First-principles data

## monoclinic As2 In4 P1 Sb1 (#6), superlattice period 2 + 2
r2SCAN results
mean Sb–neighbor distance (4 nearest neighbors): 2.778 Å
mean P–neighbor distance (4 nearest neighbors): 2.604 Å

## rhombohedral Ag3 Pd3 Sn2 (#160)
PBEsol results
cell volume per atom: 16.7 Å³/atom

## orthorhombic As1 Li1 Rb2 (#63)
r²SCAN+rVV10 results
formation energy relative to the convex hull: 0.0 meV per atom
atomization energy per atom: 2.16 eV per atom
calculated density: 3.17 g/cm^3

## amorphous 47.1La2O3·52.9TiO2
r²SCAN+rVV10 results
remark: a learned potential made the glass
electronic dielectric constant: 4.44
relative permittivity ε_r (static): 24.9

## orthorhombic C1 N1 Na1 S1 (#62), p-type conduction
r²SCAN + spin-orbit coupling results
absolute Seebeck coefficient S(T = 600 K) at doping level N = 1e+18 cm⁻³: 728 μV/K
absolute Seebeck coefficient S(T = 600 K) at doping level N = 1e+19 cm⁻³: 530 μV/K
absolute Seebeck coefficient S(T = 600 K) at doping level N = 1e+20 cm⁻³: 332 μV/K
absolute Seebeck coefficient S(T = 600 K) at doping level N = 1e+21 cm⁻³: 140 μV/K

## monoclinic Ba3 La1 O4 (#12), biaxial ε_∥ = -4.5%, (001) plane
r2SCAN results
frequency of the lowest Γ-point optical mode (negative values denote imaginary frequencies): 82.60 1/cm

## monoclinic Te3 V2 (#11)
r2SCAN results
elastic stiffness C11: 85.3 GPa
elastic stiffness C12: 27.3 GPa
elastic stiffness C13: 29.9 GPa
elastic stiffness C22: 97.8 GPa
elastic stiffness C23: 34.9 GPa
elastic stiffness C33: 76.0 GPa

## hexagonal Pd1 Pt1 Sc1 (#194)
r2SCAN results
unsigned quadrupole coupling constant (QCC) of Pd: 87.7 MHz
highest Pd NQR frequency: 26.3 MHz

## monoclinic Cl1 Hg2 O1 (#15)
r2SCAN results
bulk modulus divided by modulus of rigidity: 3.00
v_l: 2.96 km s⁻¹
shear sound velocity: 1.42 km s⁻¹
average acoustic velocity: 1.60 km s⁻¹
characteristic Debye temperature Θ: 173 K
theoretical minimum κ_L: 0.43 W/m·K

## monoclinic B2 Co1 Cu2 O6 (#14)
r²SCAN+U results
heat of formation: -1.74 eV per atom

## Mn5V2O8(OH)4 (C2/m)
r²SCAN+U results
electron density-of-states effective mass: 16 m₀
CB effective density of states at 300 K: 1.6e+21 per cm³
energy offset of the next same-spin conduction band: 0.00 eV
hole DOS mass m_dh: 15 m₀
N_v at 300 K: 1.5e+21 per cm³
energy offset ΔE to the next same-spin valence band: 0.18 eV

## monoclinic La2 Se4 Sn1 (#12)
r²SCAN+rVV10 results
cell volume per atom: 32.1 Å³/atom

## cubic Hf1 Ni7 (#225)
r2SCAN results
average volume of hafnium atoms by Bader partitioning: 11.6 Å³
average volume of nickel atoms by Bader partitioning: 11.6 Å³

## SrAg2GaAl (P4/nmm)
r2SCAN results
average net Bader charge per Sr atom: 1.40 e
average net Bader charge per Ag atom: -1.14 e
average net Bader charge per Ga atom: -0.06 e
average net Bader charge per Al atom: 0.94 e

## C15 LuRh2 (Fd-3m)
r2SCAN results
heat of formation: -0.79 eV per atom

## HgZn3Se3Te (P3m1)
PET-OMat-S (machine-learned potential) results
frequency of the lowest Γ-point optical mode (negative values denote imaginary frequencies): 22.92 1/cm

## Rb3Y3PuO8 (R-3m)
r²SCAN+U results
formation energy relative to the convex hull: 33 meV per atom
calculated density: 5.38 g/cm^3

## tetragonal Au4 Ba2 In3 Sb1 (#115)
r2SCAN results
g(E_F): 0.63 per eV per atom

## rhombohedral As1 La1 S1 Sr1(11-20) surface (#160), 6.5 Å slab
PBEsol results
CBM depth below vacuum: 3.10 eV

## Ag2SiS3(001)/TaON(11-1) heterostructure
r²SCAN+rVV10 with HSE06 band edges results
valence band offset of Ag2SiS3 with respect to TaON: 1.19 eV
conduction band offset of Ag2SiS3 with respect to TaON: 0.622 eV

## In3AlO6 (R-3), N on O's site, site 18f at 0.02 0.2 0.4
r²SCAN with HSE06 band edges results
zero-phonon energy for hole capture at a centre of charge -1: 2.10 eV
relaxation energy E_rel (hole capture, initial charge -1): 0.80 eV
avg. phonon energy (h⁺ capture at q = -1): 52 meV
lower-bound estimate of the Huang–Rhys parameter S for hole trapping in charge state -1: 15.4
crossing-point barrier for nonradiative multiphonon hole capture by the center in charge state -1: 0.53 eV
peak emission energy E_em for hole capture at charge -1 (if radiative): 1.30 eV

## monoclinic Mg1 O6 Y2 Zr1 (#14), conduction electrons
r²SCAN + spin-orbit coupling results
maximum PF/τ at 300 K: 4.6 ×10¹⁰ W/(m K² s)
maximum PF/τ at 600 K: 10 ×10¹⁰ W/(m K² s)
maximum PF/τ at 900 K: 14 ×10¹⁰ W/(m K² s)

## HoScO3 (Pnma), holes
r²SCAN + spin-orbit coupling results
absolute Seebeck coefficient S(T = 600 K) at doping level N = 1e+18 cm⁻³: 711 μV/K
absolute Seebeck coefficient S(T = 600 K) at doping level N = 1e+19 cm⁻³: 513 μV/K
absolute Seebeck coefficient S(T = 600 K) at doping level N = 1e+20 cm⁻³: 320 μV/K
absolute Seebeck coefficient S(T = 600 K) at doping level N = 1e+21 cm⁻³: 157 μV/K

## monoclinic Mg3 Pt4 Sc2 (#12)
r2SCAN results
cell volume per atom: 16.9 Å³/atom

## orthorhombic In1 Sb1 Se3 (#36)
r²SCAN and r²SCAN+rVV10 results
maximum polar LO phonon wavenumber: 225 1/cm

## C5H8AgBrN2 (C2/m)
r²SCAN+rVV10 results
formation energy relative to the convex hull: 223 meV per atom
atomization energy per atom: 4.30 eV per atom
calculated density: 2.57 g/cm^3

## orthorhombic B29 Na2 (#44)
r2SCAN results
reflectance at 450 nm: 26 %
reflectance at 550 nm: 25 %
reflectance at 633 nm: 24 %
reflectance at 650 nm: 24 %

## Sc6Zn23Ge (Fm-3m)
r2SCAN results
volume-normalised absorption cross-section of a small spherical particle in water over 400–700 nm: 14 μm²/μm³
volume-normalised absorption cross-section of a small spherical particle in water over 700–1350 nm: 4.9 μm²/μm³

## monoclinic Cu2 O4 Tl1 (#15)
r2SCAN results
hole mass 20° off the ab-plane normal: 2.6 m₀
m_h* (∥ b): 3.9 m₀
hole mass 20° off the a-axis: 11 m₀

## orthorhombic Au2 Cu1 Ti3 (#51)
PBEsol results
heat of formation: -0.32 eV per atom

## orthorhombic Hf3 Ru4 Zr1 (#47)
r2SCAN results
heat of formation: -0.82 eV per atom

## monoclinic Cr2 Hf1 Li3 S6 (#12)
r2SCAN results
heat of formation: -1.42 eV per atom